First-principles data

(NH4)2SrFe(CN)6 (P21/c), positive charge carriers (holes) by HSE06 + spin-orbit coupling (remark: The holes are so heavy that they may hop rather than move in bands, which the calculation assumes) → (S²σ/τ)_max at T = 300 K 3.9 ×10¹⁰ W/(m K² s), (S²σ/τ)_max at T = 600 K 4.3 ×10¹⁰ W/(m K² s), (S²σ/τ)_max at T = 900 K 3.9 ×10¹⁰ W/(m K² s)
ZrFeCo4 (F-43m), (001) biaxial strain, ε = -2.4% by DFT (LDA) → net spin moment 1.12 μ_B/atom